DFT results

[LDA] rhombohedral SrBaSSe in R3m: volume of the unit cell (hexagonal axes) = 357.6 Å³, number of formula units Z = 3
[PET-OMat-S (machine-learned potential)] cubic PbO in Pm3̄m: volume of the unit cell = 33.07 Å³, number of formula units Z = 1, volume per atom = 16.54 Å³
[PET-OMat-S (machine-learned potential)] orthorhombic NiAu₂CuSn₂ in Immm: volume of the unit cell = 218.8 Å³, number of formula units Z = 2
[MS2] rhombohedral Y₂O₃ in R3̄c: volume of the unit cell (hexagonal axes, Z = 6) = 434.1 Å³
[r2SCAN] double perovskite Ca₂ScSbO₆: volume of the unit cell = 243.4 Å³, number of atoms in the cell = 20
[PBEsol] triclinic Co₂NiCu₄ in P1: volume of the unit cell = 76.44 Å³, number of atoms in the cell = 7
[r2SCAN] monoclinic Ba₈CuAg₂ in C2/m: volume of the unit cell (22 atoms) = 976.4 Å³
[PET-OMat-S (machine-learned potential)] tetragonal Tl₂TeCl₄Br₂ in I4/m: volume of the unit cell (Z = 2) = 601.5 Å³
[PBEsol] CoAgCuIn in P3m1: volume of the unit cell = 195.5 Å³, number of formula units Z = 3
[SevenNet-0 (machine-learned potential)] cubic ordered Sr₀.₇₅Ba₀.₂₅O in Pm3̄m: volume of the unit cell = 151.2 Å³, number of atoms in the cell = 8
[vdW-DF-C09] rhombohedral In₂Ga₂N₃As in R3m: volume of the unit cell (hexagonal axes) = 394.3 Å³, number of atoms in the cell = 24
[r2SCAN] rhombohedral Cs₂BrClF₁₂ in R3̄: volume of the unit cell (hexagonal axes, 48 atoms) = 828.5 Å³